First-principles data

When holes in MoN2 (P-6m2) is calculated with r2SCAN with spin–orbit coupling (remark: The undoped crystal's own electrons and holes change the coefficient by 10 μV/K or more up to 10¹⁸ per cm³ at 900 K, and the second set's often at heavier doping and lower temperature too. Those values hang on the gap, and on giving electrons and holes the same relaxation time. r2SCAN usually makes a gap too narrow. HSE06 gives these bands a gap of 1.17 eV), the Seebeck coefficient at 600 K and a carrier concentration of 1e+18 cm⁻³ is 508 μV K⁻¹, the Seebeck coefficient at 600 K and a carrier concentration of 1e+19 cm⁻³ is 315 μV K⁻¹, the Seebeck coefficient at 600 K and a carrier concentration of 1e+20 cm⁻³ is 155 μV K⁻¹ and the Seebeck coefficient at 600 K and a carrier concentration of 1e+21 cm⁻³ is 70 μV K⁻¹. When conduction electrons in CeHf₇O₁₆ (P1) is calculated with HSE06 with spin–orbit coupling (remark: The electrons are so heavy that they may hop rather than move in bands, which the calculation assumes), the Seebeck coefficient at 600 K and a carrier concentration of 1e+18 cm⁻³ is -851 μV K⁻¹, the Seebeck coefficient at 600 K and a carrier concentration of 1e+19 cm⁻³ is -653 μV K⁻¹, the Seebeck coefficient at 600 K and a carrier concentration of 1e+20 cm⁻³ is -454 μV K⁻¹ and the Seebeck coefficient at 600 K and a carrier concentration of 1e+21 cm⁻³ is -255 μV K⁻¹. We ran r2SCAN with spin–orbit coupling on positive charge carriers (holes) in ZnAl₂O₄ spinel (Fd-3m) and found that its Seebeck coefficient at 600 K and a carrier concentration of 1e+18 cm⁻³ is 804 μV K⁻¹, its Seebeck coefficient at 600 K and a carrier concentration of 1e+19 cm⁻³ is 606 μV K⁻¹, its Seebeck coefficient at 600 K and a carrier concentration of 1e+20 cm⁻³ is 408 μV K⁻¹ and its Seebeck coefficient at 600 K and a carrier concentration of 1e+21 cm⁻³ is 213 μV K⁻¹. We ran HSE06 with spin–orbit coupling on positive charge carriers (holes) in monoclinic BaBiO₃ (C2/m) and found that its Seebeck coefficient at 600 K and a carrier concentration of 1e+18 cm⁻³ is 532 μV K⁻¹, its Seebeck coefficient at 600 K and a carrier concentration of 1e+19 cm⁻³ is 489 μV K⁻¹, its Seebeck coefficient at 600 K and a carrier concentration of 1e+20 cm⁻³ is 293 μV K⁻¹ and its Seebeck coefficient at 600 K and a carrier concentration of 1e+21 cm⁻³ is 102 μV K⁻¹. When electrons in CaSn(BO3)2 (R-3) is calculated with r2SCAN with spin–orbit coupling, the Seebeck coefficient at 600 K and a carrier concentration of 1e+18 cm⁻³ is -548 μV K⁻¹, the Seebeck coefficient at 600 K and a carrier concentration of 1e+19 cm⁻³ is -352 μV K⁻¹, the Seebeck coefficient at 600 K and a carrier concentration of 1e+20 cm⁻³ is -169 μV K⁻¹ and the Seebeck coefficient at 600 K and a carrier concentration of 1e+21 cm⁻³ is -58 μV K⁻¹. We ran HSE06 with spin–orbit coupling on positive charge carriers (holes) in scheelite-type BaWO₄ (I4₁/a) and found that its Seebeck coefficient at 600 K and a carrier concentration of 1e+18 cm⁻³ is 825 μV K⁻¹, its Seebeck coefficient at 600 K and a carrier concentration of 1e+19 cm⁻³ is 627 μV K⁻¹, its Seebeck coefficient at 600 K and a carrier concentration of 1e+20 cm⁻³ is 429 μV K⁻¹ and its Seebeck coefficient at 600 K and a carrier concentration of 1e+21 cm⁻³ is 234 μV K⁻¹. When positive charge carriers (holes) in LaTeF (P6₃/mmc) is calculated with r2SCAN with spin–orbit coupling (remark: The undoped crystal's own electrons and holes change the coefficient by 10 μV/K or more up to 10¹⁸ per cm³ at 900 K, and the second set's often at heavier doping and lower temperature too. Those values hang on the gap, and on giving electrons and holes the same relaxation time. r2SCAN usually makes a gap too narrow. HSE06 gives these bands a gap of 1.36 eV), the Seebeck coefficient at 600 K and a carrier concentration of 1e+18 cm⁻³ is 511 μV K⁻¹, the Seebeck coefficient at 600 K and a carrier concentration of 1e+19 cm⁻³ is 317 μV K⁻¹, the Seebeck coefficient at 600 K and a carrier concentration of 1e+20 cm⁻³ is 155 μV K⁻¹ and the Seebeck coefficient at 600 K and a carrier concentration of 1e+21 cm⁻³ is 73 μV K⁻¹. When positive charge carriers (holes) in Er₂MgGe₂ (P4/mbm) is calculated with hybrid DFT (HSE06), the Seebeck coefficient at 600 K and a carrier concentration of 1e+18 cm⁻³ is 2 μV K⁻¹, the Seebeck coefficient at 600 K and a carrier concentration of 1e+19 cm⁻³ is 2 μV K⁻¹, the Seebeck coefficient at 600 K and a carrier concentration of 1e+20 cm⁻³ is 2 μV K⁻¹ and the Seebeck coefficient at 600 K and a carrier concentration of 1e+21 cm⁻³ is 0 μV K⁻¹. We ran HSE06 with spin–orbit coupling on conduction electrons in V₂O₅ (Cc) and found that its Seebeck coefficient at 600 K and a carrier concentration of 1e+18 cm⁻³ is -648 μV K⁻¹, its Seebeck coefficient at 600 K and a carrier concentration of 1e+19 cm⁻³ is -450 μV K⁻¹, its Seebeck coefficient at 600 K and a carrier concentration of 1e+20 cm⁻³ is -257 μV K⁻¹ and its Seebeck coefficient at 600 K and a carrier concentration of 1e+21 cm⁻³ is -98 μV K⁻¹. We ran HSE06 with spin–orbit coupling on conduction electrons in SrGeOSe₂ (P2₁2₁2₁) and found that its Seebeck coefficient at 600 K and a carrier concentration of 1e+18 cm⁻³ is -440 μV K⁻¹, its Seebeck coefficient at 600 K and a carrier concentration of 1e+19 cm⁻³ is -248 μV K⁻¹, its Seebeck coefficient at 600 K and a carrier concentration of 1e+20 cm⁻³ is -94 μV K⁻¹ and its Seebeck coefficient at 600 K and a carrier concentration of 1e+21 cm⁻³ is -65 μV K⁻¹. When holes in TlAlF4 (C2/c) is calculated with HSE06 with spin–orbit coupling (remark: The holes are so heavy that they may hop rather than move in bands, which the calculation assumes), the Seebeck coefficient at 600 K and a carrier concentration of 1e+18 cm⁻³ is 843 μV K⁻¹, the Seebeck coefficient at 600 K and a carrier concentration of 1e+19 cm⁻³ is 645 μV K⁻¹, the Seebeck coefficient at 600 K and a carrier concentration of 1e+20 cm⁻³ is 446 μV K⁻¹ and the Seebeck coefficient at 600 K and a carrier concentration of 1e+21 cm⁻³ is 245 μV K⁻¹. We ran HSE06 with spin–orbit coupling on positive charge carriers (holes) in ThB₂O₅ (C2/c) and found that its Seebeck coefficient at 600 K and a carrier concentration of 1e+18 cm⁻³ is 761 μV K⁻¹, its Seebeck coefficient at 600 K and a carrier concentration of 1e+19 cm⁻³ is 563 μV K⁻¹, its Seebeck coefficient at 600 K and a carrier concentration of 1e+20 cm⁻³ is 366 μV K⁻¹ and its Seebeck coefficient at 600 K and a carrier concentration of 1e+21 cm⁻³ is 173 μV K⁻¹. When conduction electrons in BiAl₂Se₄ (P4/nnc) is calculated with r2SCAN with spin–orbit coupling, the Seebeck coefficient at 600 K and a carrier concentration of 1e+18 cm⁻³ is -698 μV K⁻¹, the Seebeck coefficient at 600 K and a carrier concentration of 1e+19 cm⁻³ is -500 μV K⁻¹, the Seebeck coefficient at 600 K and a carrier concentration of 1e+20 cm⁻³ is -300 μV K⁻¹ and the Seebeck coefficient at 600 K and a carrier concentration of 1e+21 cm⁻³ is -89 μV K⁻¹. When conduction electrons in orthorhombic MgSiO₃ perovskite is calculated with r2SCAN with spin–orbit coupling, the Seebeck coefficient at 600 K and a carrier concentration of 1e+18 cm⁻³ is -480 μV K⁻¹, the Seebeck coefficient at 600 K and a carrier concentration of 1e+19 cm⁻³ is -285 μV K⁻¹ and the Seebeck coefficient at 600 K and a carrier concentration of 1e+20 cm⁻³ is -115 μV K⁻¹. We ran r2SCAN with spin–orbit coupling on electrons in half-Heusler TiNiSn (F-43m) (remark: The undoped crystal's own electrons and holes change the coefficient by 10 μV/K or more up to 10¹⁹ per cm³ at 600 K and up to 10²⁰ at 900 K, and the second set's often at heavier doping and lower temperature too. Those values hang on the gap, and on giving electrons and holes the same relaxation time. HSE06 gives these bands a gap of 0.60 eV) and found that its Seebeck coefficient at 600 K and a carrier concentration of 1e+18 cm⁻³ is -219 μV K⁻¹, its Seebeck coefficient at 600 K and a carrier concentration of 1e+19 cm⁻³ is -449 μV K⁻¹, its Seebeck coefficient at 600 K and a carrier concentration of 1e+20 cm⁻³ is -289 μV K⁻¹ and its Seebeck coefficient at 600 K and a carrier concentration of 1e+21 cm⁻³ is -118 μV K⁻¹. We ran HSE06 with spin–orbit coupling on conduction electrons in ZnC₄N₆ (Pnma) and found that its Seebeck coefficient at 600 K and a carrier concentration of 1e+18 cm⁻³ is -716 μV K⁻¹, its Seebeck coefficient at 600 K and a carrier concentration of 1e+19 cm⁻³ is -518 μV K⁻¹, its Seebeck coefficient at 600 K and a carrier concentration of 1e+20 cm⁻³ is -321 μV K⁻¹ and its Seebeck coefficient at 600 K and a carrier concentration of 1e+21 cm⁻³ is -136 μV K⁻¹.